| Compound | Space group | Case | Theory | Result |
|---|---|---|---|---|
| monoclinic Sn$_4$O(PO$_4$)$_2$ | P2$_1$/c | - | r²SCAN | C11 46.7 GPa; C12 12.0 GPa; C13 1.8 GPa; C22 63.3 GPa; C23 7.8 GPa; C33 33.1 GPa |
| tetragonal UBiSb | P4/nmm | - | r2SCAN+rVV10 | density of states at the Fermi level 0.51 per eV per atom |
| SrNb8O14 | Pbam | (110) surface, ending in Sr2O2 over Nb, from the bulk band edges | HSE | VBM depth below vacuum 3.7 eV |
| orthorhombic La$_3$Fe$_2$Pd$_2$Ge$_4$ | Immm | - | r²SCAN | density of states at the Fermi level 0.35 per eV per atom |
| tetragonal SrRuO$_4$ | I4$_1$/a | - | r²SCAN | K$_0$ 73 GPa |
| TiBe3 | R-3m | - | r²SCAN | bare Drude plasma energy 3.57 eV; lowest principal unscreened plasma frequency 3.48 eV; lowest-energy plasmon 18.76 eV; α$_s$ (opaque sample) 44 %; daylight transmittance of a 10 nm film 25 %; hyperbolic bandwidth 0.00 eV |
| Li2AlVO4 | P-1 | - | r2SCAN+U | splitting between the top valence band and the next same-spin band 0.00 eV |
| monoclinic Zn$_4$Ga$_4$Sn | C2/m | 119Sn Mössbauer parameters | r²SCAN | Sn Mössbauer shift δ (w.r.t. CaSnO$_3$ or SnO$_2$) 2.49 mm/s; electric quadrupole splitting at the tin nucleus 1.11 mm/s; V$_{zz}$ at the Sn nucleus -13.3 ×10²¹ V/m²; asymmetry parameter of the electric field gradient at Sn 0.26 |
| triclinic Li$_5$Ni$_3$Ti$_2$O$_{10}$ | P$\bar{1}$ | - | r2SCAN+U | hull distance 18 meV/atom; ρ 4.40 g/cc |
| LiCuNiF6 | P42nm | - | HSE | largest magnitude of the magnetisation integrated over one Ni-centred atomic sphere 1.71 Bohr magnetons; largest magnitude of the magnetisation integrated over one Cu-centred atomic sphere 1.28 Bohr magnetons |
| tetragonal In$_4$GeS$_3$ | I4/mmm | ε_[100] = -1%, uniaxial | r²SCAN | min. optical phonon freq. at Γ (imag. as negative) 50.33 cm⁻¹ |
| FeCoRh2 | P4/mmm | - | r²SCAN | V$_{zz}$ at the Rh nucleus -0.95 ×10²¹ V/m²; asymmetry parameter of the electric field gradient at Rh 0.75 |
| monoclinic ZrMoO$_5$ | C2/c | - | r²SCAN | C46 0.1 GPa |
| monoclinic Cd$_5$GeBr$_{12}$ | C2/m | - | r2SCAN+rVV10 shifted to the HSE06 gap | E$_{onset}$ (direct absorption, α = 1/μm) 3.64 eV; computed absorption onset energy minus bandgap 0.26 eV; E$_{onset}$ (direct absorption, α = 10/μm) 4.30 eV; α at 589 nm (direct transitions only) 0.00 per μm; ideal solar cell efficiency for a 0.5 μm thick absorber with direct absorption only 0.7 % |
| Sr2FeGe2O7 | P21212 | - | r2SCAN+U | high-frequency edge of the phonon DOS 859 cm⁻¹; highest LO phonon frequency at Γ 859 cm⁻¹ |
| monoclinic NaSbS2 | C2/c | N on S's site | r2SCAN with HSE06 band edges | (-1/0) CTL above the VBM 0.02 eV; (-1/0) CTL below the CBM 1.56 eV |